compound, space group, theory, remark, result
CrVF7, No. 2, r2SCAN+U+rVV10, -, magnetic moment per formula unit 0.00 μB
MgSb2S4, No. 62, r2SCAN+rVV10, -, net moment 0.00 μB/formula unit
CsDySe2, R-3m, r2SCAN+rVV10, 4f moments left out, magnetic moment 0.00 μB per formula unit
CsTlRuBr6, No. 119, DFT (PBEsol), another spin order may be lower, total spin moment 2.00 μB/formula unit
Mg4Rh2CuAgSb4, No. 7, r2SCAN+rVV10, -, magnetic moment 0.00 μB per formula unit
Ag4TeS5, I4/m, HSE06 hybrid DFT, -, net moment 0.00 μB/formula unit
KTaB2O6, No. 36, r2SCAN meta-GGA, -, total spin moment 0.00 μB/formula unit
G-La2Si2O7, P21/c, HSE06 hybrid DFT, -, net moment 0.00 μB/formula unit
OsBe3B2, No. 160, r2SCAN meta-GGA, -, magnetic moment per formula unit 0.00 μB
InAs3O9, No. 14, r2SCAN meta-GGA, -, magnetic moment 0.00 μB/formula unit
YZrNi2P2, No. 194, r2SCAN meta-GGA, -, magnetic moment 0.00 μB per formula unit
Li6CaAmO6, No. 163, r2SCAN meta-GGA, -, net magnetic moment 5.00 μB per formula unit
UCoP2, P4/nmm, MGGAC, -, total spin moment 2.46 μB/formula unit
Na2Pt3P, No. 166, r2SCAN meta-GGA, -, total magnetic moment 0.00 μB per formula unit
Fe4ZnGaN2, No. 187, r2SCAN meta-GGA, another spin order may be lower, magnetic moment 7.52 μB/formula unit
K2SiTe3, P-1, r2SCAN+rVV10, -, net moment per formula unit 0.00 μB
CaMnInF7, No. 15, r2SCAN meta-GGA, another spin order may be lower, total magnetic moment 5.0 μB per formula unit
SrCaIr2Fe2Ge4, C222, r2SCAN+rVV10, another spin order may be lower, net magnetic moment 5.37 μB per formula unit
Cs2SrSn4Se10, No. 1, r2SCAN+rVV10, -, magnetic moment per formula unit 0.00 μB
Th2Al3Si, No. 25, r2SCAN meta-GGA, -, net moment 0.00 μB/formula unit
SrCrF6, No. 149, PBEsol+SOC, another spin order may be lower, net moment 2.00 μB/formula unit
Fe4CoB3, No. 42, r2SCAN meta-GGA, -, net moment 10.7 μB/formula unit
NbCoNiAl, No. 99, DFT (PBE), -, total magnetization 0.09 μB per formula unit
NdP3O9, No. 20, r2SCAN+rVV10, 4f moments left out, total magnetic moment 0.00 μB per formula unit
BaAuPb, P63/mmc, r2SCAN meta-GGA, -, net magnetic moment 0.60 μB per formula unit
CuAsS, No. 44, r2SCAN+rVV10, -, total spin moment 0.00 μB per formula unit
Sc3O5, No. 12, r2SCAN meta-GGA, -, total spin moment per formula unit 0.00 μB
Pr3MgBi5, No. 193, r2SCAN meta-GGA, 4f moments left out, magnetic moment per formula unit 0.00 μB
Fe7Pt6, No. 166, r2SCAN meta-GGA, -, total spin moment per formula unit 21.90 μB
Pb2CoPO6, No. 225, r2SCAN meta-GGA, another spin order may be lower, total magnetic moment 4.00 μB per formula unit
PdSiS3, No. 12, r2SCAN meta-GGA, -, magnetic moment 0.00 μB per formula unit
Sr2MgOsSi2, P4/nmm, r2SCAN meta-GGA, -, net moment per formula unit 0.00 μB